DFT results

crystal  space group  case  functional  r2SCAN work of adhesion to Cu(001) [J m-2]
ZrGe2N4  P-3m1  partner: Cu(001)  DFT-r2SCAN  0.35